HSE predicts that a (001)-oriented surface of RaPo [Fm3̄m] (film thickness 14.6 Å) has a calculated electronic band gap of 2.26 eV.